Simulation summary

With r²SCAN with HSE06's shift, we obtain for aluminum zinc silicon oxide glass (Zn/(Al+Zn+Si) = 0.37, Si/(Al+Zn+Si) = 0.06) (remark: a learned potential made the glass) a refractive index n at λ = 633 nm of 1.740.

Calculations on IGZO glass (In:Ga:Zn = 51:39:10) with r²SCAN with HSE06's shift (remark: a learned potential made the glass) yield a refractive index n at λ = 633 nm of 2.046.

Calculations on SiN$_{0.724}$ glass (2.800 g/cm3) with r²SCAN with HSE06's shift (remark: a learned potential made the glass; this method failed a lab check: refractive index) yield a refractive index n at λ = 633 nm of 2.874.

With r²SCAN with HSE06's shift, we obtain for indium silicon gallium oxide glass (Si/(In+Si+Ga) = 0.25, Ga/(In+Si+Ga) = 0.14) (remark: a learned potential made the glass) a refractive index n at λ = 633 nm of 1.910.

Calculations on SiC glass (2.513 g/cm3) with r²SCAN with HSE06's shift (remark: a learned potential made the glass; this method failed a lab check: refractive index) yield a refractive index n at λ = 633 nm of 2.926.

With r²SCAN with HSE06's shift, we obtain for indium magnesium oxide glass (In$_{0.92}$Mg$_{0.08}$O$_{1.46}$) (remark: a learned potential made the glass) a refractive index n at λ = 633 nm of 2.129.

Calculations on gallium zinc tungsten oxide glass (Zn/(Ga+Zn+W) = 0.24, W/(Ga+Zn+W) = 0.12) with r²SCAN with HSE06's shift (remark: a learned potential made the glass) yield a refractive index n at λ = 633 nm of 1.905.

Calculations on amorphous Sn32Zn29Ga25In14 oxide with r²SCAN with HSE06's shift (remark: a learned potential made the glass) yield a refractive index n at λ = 633 nm of 2.037.